First-principles data

Task: estimate the HSE06 result for Hf on Si's site next to interstitial O in alpha-quartz SiO2 [P3221].
Answer: binding energy (positive if they attract) (Hf_Si(0) + O_i(+1) + h⁺ → Hf_Si–O_i(+2)) 1.79 eV, binding energy (positive if they attract) (Hf_Si(0) + O_i(0) → Hf_Si–O_i(0)) 0.32 eV, binding energy (positive if they attract) (Hf_Si(0) + O_i(-1) → Hf_Si–O_i(-1)) 0.90 eV and binding energy (positive if they attract) (Hf_Si(0) + O_i(-2) → Hf_Si–O_i(-2)) 1.11 eV

Q: What does PBE0 give for Si_Zr–Si_Zr in monoclinic ZrO2 [P2_1/c] (remark: some electrons of Si_Zr–Si_Zr(-2) may be the host's own; a level of Si_Zr–Si_Zr may be missing)?
A: The binding energy (positive if they attract) (Si_Zr(-1) + Si_Zr(-1) → Si_Zr–Si_Zr(-2)) is 0.94 eV.

Task: estimate the HSE06 result for Sc_Si–S_C in 4H-SiC [P6_3mc].
Answer: binding energy (positive if they attract) (Fermi level at the valence band's top) 1.09 eV, binding energy (positive if they attract) (Fermi level at mid-gap) 1.56 eV, binding energy (positive if they attract) (Fermi level at the conduction band's bottom) 0.62 eV and binding energy (positive if they attract) (between neutral defects) 3.29 eV

Q: What does HSE06 give for V_In–Ti_In in cubic In2O3 (remark: the host may rearrange around Ti_In–v_In(+1))?
A: The binding energy (positive if they attract) (Fermi level at mid-gap) is 0.57 eV.

Task: estimate the r²SCAN result for C_Si–Al_Si in diamond cubic Si.
Answer: binding energy (positive if they attract) (Al_Si(-1) + C_Si(0) → Al_Si–C_Si(-1)) 0.72 eV

Q: What does r²SCAN give for V_As–Te_As in cubic AlAs (remark: Te_As–v_As can rearrange into a lower defect)?
A: The binding energy (positive if they attract) (Te_As(+1) + v_As(+1) → Te_As–v_As(+2)) is -0.12 eV and the binding energy (positive if they attract) (Te_As(+1) + v_As(-1) → Te_As–v_As(0)) is 0.68 eV.

Task: estimate the HSE06 result for Zn_Sn–Zn_Sn in rutile SnO2 [P4_2/mnm] (remark: the host may rearrange around Zn_Sn–Zn_Sn(0)).
Answer: binding energy (positive if they attract) (Zn_Sn(0) + Zn_Sn(0) → Zn_Sn–Zn_Sn(0)) 1.96 eV

Q: What does HSE06 give for O_i–P_Si in beta-Si3N4 [P6_3/m] (remark: the host may rearrange around O_i(-2))?
A: The binding energy (positive if they attract) (P_Si(+1) + O_i(-2) → P_Si–O_i(-1)) is 1.90 eV.

Task: estimate the HSE06 result for C_N–B_Ga in hexagonal GaN.
Answer: binding energy (positive if they attract) (Fermi level at mid-gap) 0.22 eV, binding energy (positive if they attract) (Fermi level at the conduction band's bottom) 0.22 eV and binding energy (positive if they attract) (between neutral defects) 0.46 eV

Task: estimate the PBE0 result for Ta on Hf's site next to a vacancy of Zr in HfZrO4 [Pc] (an ordered alloy) (remark: Ta_Hf–v_Zr can rearrange into a lower defect; v_Zr can rearrange into a lower defect).
Answer: binding energy (positive if they attract) (Ta_Hf(+1) + v_Zr(-2) → Ta_Hf–v_Zr(-1)) 0.68 eV, binding energy (positive if they attract) (Ta_Hf(+1) + v_Zr(-4) → Ta_Hf–v_Zr(-3)) 0.95 eV and binding energy (positive if they attract) (Ta_Hf(0) + v_Zr(-4) → Ta_Hf–v_Zr(-4)) 0.32 eV

Task: estimate the HSE06 result for S_N–Ca_Al in wurtzite AlN.
Answer: binding energy (positive if they attract) (Fermi level at the valence band's top) -0.13 eV, binding energy (positive if they attract) (Fermi level at mid-gap) 0.41 eV, binding energy (positive if they attract) (Fermi level at the conduction band's bottom) 0.11 eV and binding energy (positive if they attract) (between neutral defects) 4.68 eV

Q: What does r²SCAN give for N_O–Hf_Al in θ-Al2O3 [C2/m] (remark: the host may rearrange around Hf_Al–N_O(+3))?
A: The binding energy (positive if they attract) (Hf_Al(+1) + N_O(+2) → Hf_Al–N_O(+3)) is -1.16 eV.

Q: What does r²SCAN give for V_Al–F_O in rhombohedral LaAlO3 (remark: the host may rearrange around F_O–v_Al(+1); a level of F_O–v_Al may be missing)?
A: The binding energy (positive if they attract) (F_O(+1) + v_Al(0) → F_O–v_Al(+1)) is 1.00 eV.

Q: What does HSE06 give for V_B–S_N in c-BN?
A: The binding energy (positive if they attract) (Fermi level at the valence band's top) is 2.18 eV and the binding energy (positive if they attract) (Fermi level at mid-gap) is 4.22 eV.

Task: estimate the r²SCAN result for Y_La–N_O in hexagonal La2O3 (remark: the host may rearrange around N_O–Y_La(+4); N_O(+4) may not be converged).
Answer: binding energy (positive if they attract) (N_O(+4) + Y_La(0) → N_O–Y_La(+4)) 0.46 eV

Q: What does HSE06 give for Se_P–Be_In in zinc blende InP?
A: The binding energy (positive if they attract) (Fermi level at the valence band's top) is 0.43 eV, the binding energy (positive if they attract) (Fermi level at mid-gap) is 0.43 eV, the binding energy (positive if they attract) (Fermi level at the conduction band's bottom) is 0.43 eV and the binding energy (positive if they attract) (between neutral defects) is 1.78 eV.